w-aluminum nitride, mobile electrons by HSE06+SOC => highest power factor over relaxation time (300 K) 2.3 ×10¹⁰ W/(m K² s), highest power factor over relaxation time (600 K) 6.3 ×10¹⁰ W/(m K² s), highest power factor over relaxation time (900 K) 19 ×10¹⁰ W/(m K² s)
tetragonal Zn2SiTe4 [I-42m, no. 121], mobile electrons by HSE06+SOC => highest power factor over relaxation time (with a coefficient of at least 100 microvolt per K, 300 K) 3.0 ×10¹⁰ W/(m K² s), highest power factor over relaxation time (with a coefficient of at least 100 microvolt per K, 600 K) 15 ×10¹⁰ W/(m K² s)